[r²SCAN] Na3SbO4 in P2/c: density ρ = 4.36 g/cm^3, energy relative to competing phases = -95 meV atom⁻¹, cohesive energy of the solid = 3.97 eV per atom
[DFT-LDA] tetragonal BaRu₂Sb₂ in I4/mmm: volume per atom = 23.1 Å^3/atom
[GGA-PBEsol] cubic CsMnCl₃ in Pm-3m, +3% biaxial strain in the (001) plane, other dimensions held: highest spin moment of any atom = 4.357 Bohr magnetons, E_MAE (easy axis > 0) = -0.003 meV atom⁻¹, K_MCA (> 0 for an easy axis) = -0.018 MJ/m³, local orbital moment on the most magnetic species = 0.004 Bohr magnetons, E_strain = 10.68 meV atom⁻¹, avg. in-plane stress (+ = tension) = 2.219 GPa
[r²SCAN] Nb2Co2Pd in P4/mbm: L* = 79, redness (a*) = 1, CIELAB yellow-blue coordinate b* = -2, CIE 1976 a,b chroma = 3
[r²SCAN+rVV10] monoclinic ordered AgTe₀.₅SeS₀.₅ in Cc: incompressibility = 20 GPa
[r²SCAN+rVV10] Fm-3m Cu(111) on P42/mnm CoGa3(111): interfacial work of separation = 2.45 J/m^2, shortest interatomic distance across the interface = 2.33 Å, contact potential = 0.28 eV
[r²SCAN+U] trigonal AcFePuO₆ in P312: Fe 3d electron count per atom (filled states) = 5.6, Fe 3d-band center vs. VBM (occupied states) = -6.08 eV, Ac 6d electron count per atom (filled states) = 0.9, Ac 6d-band center vs. VBM (occupied states) = -3.23 eV, Ac 5f electron count per atom (filled states) = 0.4, Ac 5f-band center vs. VBM (occupied states) = -2.57 eV
[r²SCAN] tetragonal MnFeN₂ in I-42d (remark: metallic, and in good metals electrons carry most of the heat): bulk-to-shear modulus ratio = 2.93, compressional wave velocity = 6.70 km/s, transverse wave speed cT = 3.25 km/s, vm = 3.65 km/s, θD = 492 K, minimum lattice thermal conductivity κ_min = 1.5 W/(m K)